Computed values

| compound | symmetry | case | method | surface energy [J/m²] |
|---|---|---|---|---|
| VBa₂S₄ (010) surface | #11 | terminated by a half-occupied layer of S over Ba₂VS₂ and 2 S | r2SCAN+rVV10 | 0.46 |
| SnFeF₄ (001) surface | #2 | terminated by Sn over 2 F | r2SCAN+U | 0.20 |
| Na₄PbO₄ (sodium orthoplumbate) | #2 | (011) face | r2SCAN+rVV10 | 0.64 |
| ordered CoGa₀.₇₅Al₀.₂₅ (001) surface | #123 | terminated by a half-occupied layer of Ga over Co, Ga, Co and Al | r2SCAN meta-GGA | 2.27 |